Crystal  Space group  Case  Method  Remark  Formation energy E_f [eV]
tetragonal YbRu2Ge2  I4/mmm  neutral germanium vacancy (VGe), 25-atom cell, from the pure elements  HSE06  doubtful: it includes the strain energy of another functional's geometry  4.38
monoclinic MgSc5Se6  C2/m  neutral selenium self-interstitial (Se(i)), 36-atom cell, from the pure elements  optPBE-vdW  doubtful: it includes the strain energy of another functional's geometry  2.48
tetragonal Ti2Co  I4/mcm  neutral titanium-on-cobalt antisite defect (TiCo), 24-atom cell, Co-rich  r2SCAN  -  2.15
MgZrN2  Fd-3m  neutral N vacancy, N-rich  r2SCAN  -  3.35
tetragonal MnCoGe4  I4/m  neutral manganese vacancy (VMn), Mn-rich  r2SCAN  -  0.44
orthorhombic Mg4La2NiAu  Amm2  neutral magnesium vacancy (VMg) (next to 1 Au, 5 La, 4 Mg and 2 Ni), 32-atom cell, from the pure elements  vdW-DF3-opt1  doubtful: it includes the strain energy of another functional's geometry  1.68
tetragonal Au2Ag  I41/amd  neutral silver vacancy (VAg), 24-atom cell, Au-rich  r²SCAN+SOC  doubtful: it includes the strain energy of another functional's geometry  0.56
calcite-type VBO3  R-3c  neutral V vacancy, V-rich  r²SCAN+U  -  7.05
monoclinic InGa4As4Sb  Cm  neutral gallium vacancy (VGa) (site 3 of 4), 30-atom cell, from the pure elements  rVV10  doubtful: it includes the strain energy of another functional's geometry  2.27
monoclinic Tm3FeSi3  C2/m  neutral thulium vacancy (VTm), site 4i at 0.25 0 0.23, Tm-rich  r2SCAN  -  3.47
monoclinic GeSi5C5Sn  P2  neutral carbon vacancy (VC) (site 2 of 3), 24-atom cell, from the pure elements  AM05  doubtful: it includes the strain energy of another functional's geometry  1.04
Ca2AgO6I  R3  neutral Li interstitial, 30-atom cell, from the pure elements  PET-OMat-S (machine-learned potential)  -  -1.74
CuAu-I-type Ga2SbAs  -  neutral arsenic vacancy (VAs), As-rich  r²SCAN+rVV10  -  3.40
tetragonal Y5BSe4  I4/m  neutral selenium-on-boron antisite defect (SeB), 40-atom cell, from the pure elements  r2SCAN  doubtful  -2.75
Nb12InSb3  Pmmm  neutral C interstitial, 32-atom cell, from the pure elements  r²SCAN+SOC  doubtful: it includes the strain energy of another functional's geometry  1.49
hexagonal CoWN2  P63/mmc  neutral nitrogen vacancy (VN), N-rich  r2SCAN  -  2.30
tetragonal EuRu2P2  I4/mmm  neutral phosphorus-on-ruthenium antisite defect (PRu), 25-atom cell, from the pure elements  PBEsol  -  2.75
Sc2HfB6  P6/mmm  neutral Hf-on-Sc antisite, 27-atom cell, from the pure elements  r2SCAN  -  -0.53
Ca3In2Si3O12 garnet  -  neutral silicon vacancy (VSi), Si-rich  r2SCAN  -  13.94
trigonal TaNbN  P-3m1  neutral niobium self-interstitial (Nb(i)), 24-atom cell, from the pure elements  PET-MAD-S 1.6 (machine-learned potential)  -  8.48
orthorhombic CaPtAl  Pnma  neutral aluminum vacancy (VAl), Al-rich  r2SCAN  -  1.78
cubic Y3ScO6  Ia-3  neutral scandium vacancy (VSc), Sc-rich  r2SCAN  -  14.10
monoclinic CaH4SeO6  C2/c  neutral oxygen vacancy (VO) (next to 1 Se), 24-atom cell, from the pure elements  optB88-vdW  -  0.35
rhombohedral Hf3Ru4Al  R-3m  neutral ruthenium vacancy (VRu) (8-fold site), 32-atom cell, from the pure elements  PBEsol  -  2.05